WTi2O6 [C2/m] was studied in r2SCAN+U, where its cell volume V (Z = 2) equals 192.2 Å³ and its volume per atom equals 10.68 Å³.
BeCuCo3Si3 [R3] was studied in DFT-r2SCAN, where its cell volume V (hexagonal axes, 24 atoms) equals 251.8 Å³.
Within r2SCAN+rVV10, AcSCl [Pnma] is found to have a cell volume V (12 atoms) of 323.3 Å³.
Within r2SCAN+rVV10, ZnCdPb2O2S2 [P3m1] is found to have a cell volume V of 161.8 Å³ and a number of formula units Z of 1.